{"formula": "Ag4LaMg2Sc", "sg": "R-3m", "xc": "r2SCAN", "width of hyperbolic range [eV]": 0.00, "mean interband ε2 from 800 to 2500 nm": 25}
{"formula": "Ti3Mo", "sg": "I4/mmm", "xc": "PBEsol", "remark": "doubtful: the average over energy may be far from the value at the Fermi level itself, and can even change the other way", "density of states within about 0.2 eV of the Fermi level [states/eV per atom]": 1.431}